Experimental results

composition	unit cell volume (measured)
LaHg3 (MgCd3 type, P63/mmc, 8 atoms per cell)	199.9 Å³, or 24.99 Å³ per atom